Calculated properties

r2SCAN meta-GGA predicts that triclinic Sr11Ru10O33 (P-1) has a net magnetization per magnetic atom after relaxation of the spin directions of 0.00 μB. r2SCAN+U gives hexagonal Cu5FeRh6O13 (P-6m2) a net magnetization per magnetic atom after relaxation of the spin directions of 0.00 μB.